Simulation summary

- BiScS3 [Pnma], (100) surface, slab: large: the study of adsorption in HSE06 (starting from r2SCAN+rVV10's structures) (remark: at this coverage) hybrid-DFT (HSE06) adsorption energy for *H 0.25 eV